| formula | symmetry | system | functional | area fraction of {001} facets in the Wulff shape [%] |
|---|---|---|---|---|
| brizziite (NaSbO3) | - | face: (0 0 1) | DFT-r2SCAN | 46 |
| Na2BaSnTe4 | I-42m | face: (0 0 1) | r²SCAN+rVV10 | 15 |